Formula	Space group	System	Method	Remark	Result	experiment
B2CdGeO6	R-3	-	r²SCAN+rVV10	-	calculated smallest direct gap 4.552 eV	-
C26H10N4	P-1	at 2 GPa	rVV10	doubtful: the cell isn't fully relaxed	calculated smallest direct gap 0.478 eV	-
Cd2S2SeZn	P3m1	at 6 GPa	HSE06@PBE	-	calculated smallest direct gap 1.691 eV	-
C8H14O4	P1	+1% biaxial strain in the (010) plane, other dimensions held	HSE06+D3(BJ)	-	calculated smallest direct gap 6.913 eV; hole mass (harmonic mean over directions) 3.131 m_e	-
CdPb4STe4	R3m	+2.4% [11-20]/[1-100] shear strain	hybrid DFT (HSE06)	-	calculated smallest direct gap 1.128 eV; energy relative to the unstrained cell 0.591 meV/atom; shear stress 0.269 GPa	-
PdO2F2	P-1	-	GW (G₀W₀@r²SCAN)	-	calculated smallest direct gap 2.690 eV	-
CdMg2Se5Zn2	I-4m2	+1.2% strain applied along the [100] axis	r²SCANh	-	calculated smallest direct gap 2.632 eV	-
F4La2SrTe2	I4/mmm	-	HSE12s	-	calculated smallest direct gap 1.311 eV	-
AgGaTe2	I-42d	-1% uniaxial strain along [110]	AM05	-	calculated smallest direct gap 0.417 eV	unstrained AgGaTe2 (chalcopyrite, I-42d): band gap = 1.32 eV (direct)
Heusler Fe2SnTi	Fm-3m	-	v2-sregTM	-	calculated smallest direct gap 0.344 eV	-
Mg2N2Sr	P-3m1	-	hybrid DFT (HSE06)	-	calculated smallest direct gap 2.925 eV	-
AuClI2Na4	P2/m	-	WC	-	calculated smallest direct gap 2.493 eV	-
PtSe6SnZr	R3	at 1 GPa	DFT (LDA)	-	calculated smallest direct gap 0.753 eV	-
Li2O	Pnma	+1.6% strain applied along the [100] axis	DFT-PBEsol	-	calculated smallest direct gap 5.638 eV	-
Al2As3Ga	P3m1	+2% equibiaxial strain in (10-10), other strain components zero	TASK	-	calculated smallest direct gap 1.925 eV	-
CdHgMgS4Zn	Pm	-	evGW@r²SCAN	-	calculated smallest direct gap 2.773 eV	-